DFT results

GGA-PBEsol predicts that orthorhombic Zr4RuCu [Cmmm] (ε_biax = -1% in the (100) plane) has a DOS within ~0.2 eV of EF of 0.625 states/eV per atom, an elastic strain energy of 2.311 meV/atom and a mean in-plane normal stress in the tension-positive convention of -2.017 GPa.

GGA-PBEsol gives trigonal Fe3Mn2Ni5 [P3m1] (remark: doubtful) a DOS within ~0.2 eV of EF of 1.276 states/eV per atom, a spin polarization near the Fermi level of -25.53 % and a maximum atom-resolved spin moment of 2.351 Bohr magnetons.

rVV10 gives trigonal Ti2MoSe2Te4 [P3m1] (fixed W2MoSe2Te4 cell) a DOS within ~0.2 eV of EF of 0.621 states/eV per atom.

GGA-PBEsol predicts that tetragonal Sr2RuS4 [I4/mmm] has a DOS within ~0.2 eV of EF of 0.669 states/eV per atom.

OFR2 predicts that NiAs-type ZrTe [P63/mmc] has a DOS within ~0.2 eV of EF of 0.386 states/eV per atom.

GW (G0W0 from PBE) predicts that hexagonal MoP [P-6m2] (ε_biax = +0.5% in the (0001) plane) has a DOS within ~0.2 eV of EF of 0.419 states/eV per atom and a Fermi-surface average of vF of 6.110 10⁵ m/s.

HSE predicts that MgPtAs [F-43m] has a DOS within ~0.2 eV of EF of 0.362 states/eV per atom, a Fermi-surface average of vF of 8.358 10⁵ m/s, a GH of 31.74 GPa, a Young's modulus (Voigt–Reuss–Hill average) of 86.98 GPa, an elastic constant C11 of 145.7 GPa and an elastic constant C12 of 94.49 GPa.

LAK gives Si4C3Ge [Pmm2] (at 12 GPa) a DOS within ~0.2 eV of EF of 0.087 states/eV per atom.